compound & space group & method & conduction band spin-splitting energy [meV] \\
\hline
trigonal W2MoSe4S2 & P3m1, No. 156 & r2SCAN with spin–orbit coupling & 18 \\